First-principles data

r²SCAN run on tetragonal K4InPu3O12 (I4/mmm) finished: nearest neighbours (Pu–O) = 1.98 Å, nearest neighbours (In–O) = 2.18 Å, nearest neighbours (K–O) = 2.98 Å
r²SCAN run on tetragonal YPd6Au2 (P42/mnm) finished: nearest neighbours (Pd–Pd) = 2.77 Å, nearest neighbours (Pd–Au) = 2.79 Å, nearest neighbours (Y–Pd) = 2.85 Å
r²SCAN run on tetragonal La5Co2Ni (I4/mcm) finished: nearest neighbours (Co–Co) = 2.21 Å, nearest neighbours (La–Co) = 2.98 Å, nearest neighbours (La–Ni) = 3.13 Å
r²SCAN run on tetragonal Fr4TcO5 (I4) finished: nearest neighbours (Tc–O) = 1.75 Å, nearest neighbours (Fr–O) = 2.91 Å
r²SCAN run on hexagonal YScRu (P-62m) finished: nearest neighbours (Sc–Ru) = 2.76 Å, nearest neighbours (Y–Ru) = 3.02 Å
r2SCAN+rVV10 run on MgSiS3 (P21/m) finished: nearest neighbours (Si–S) = 2.06 Å, nearest neighbours (Mg–S) = 2.47 Å
r²SCAN run on cubic TiVMoRh (F-43m) finished: nearest neighbours (Ti–Mo) = 2.65 Å, nearest neighbours (Ti–Rh) = 2.65 Å, nearest neighbours (V–Mo) = 2.65 Å
r²SCAN run on monoclinic Sr2MgZn2 (C2/c) finished: nearest neighbours (Zn–Zn) = 2.57 Å, nearest neighbours (Mg–Zn) = 2.95 Å, nearest neighbours (Sr–Zn) = 3.36 Å
r²SCAN run on tetragonal CeMnSi (P4/nmm) finished: nearest neighbours (Mn–Si) = 2.56 Å, nearest neighbours (Ce–Si) = 3.09 Å
r²SCAN run on trigonal KTl3Mo2O8 (P-3m1) finished: nearest neighbours (Mo–O) = 1.77 Å, nearest neighbours (Tl–O) = 2.41 Å, nearest neighbours (K–O) = 2.69 Å
r2SCAN+U run on manganese(II) titanate-II finished: nearest neighbours (Ti–O) = 1.87 Å, nearest neighbours (Mn–O) = 2.12 Å
r²SCAN run on cubic Ba2RhTiO6 (Fm-3m) finished: nearest neighbours (Ti–O) = 1.98 Å, nearest neighbours (Rh–O) = 2.02 Å, nearest neighbours (Ba–O) = 2.82 Å
r²SCAN run on orthorhombic Sc4CoRh3 (Pmmm) finished: nearest neighbours (Sc–Co) = 2.74 Å, nearest neighbours (Sc–Rh) = 2.77 Å
r2SCAN+rVV10 run on C16H11NO2 (P-1) finished: nearest neighbours (H–O) = 1.03 Å, nearest neighbours (C–H) = 1.08 Å, nearest neighbours (C–O) = 1.22 Å, nearest neighbours (C–N) = 1.34 Å, nearest neighbours (C–C) = 1.37 Å
r2SCAN+rVV10 run on C5H6NO3P (Pna21) finished: nearest neighbours (H–O) = 1.03 Å, nearest neighbours (C–H) = 1.08 Å, nearest neighbours (H–N) = 1.08 Å, nearest neighbours (C–C) = 1.38 Å, nearest neighbours (P–O) = 1.50 Å
r²SCAN run on tetragonal Ca2PtGa7 (P-4m2) finished: nearest neighbours (Ga–Ga) = 2.48 Å, nearest neighbours (Pt–Ga) = 2.55 Å, nearest neighbours (Ca–Ga) = 3.19 Å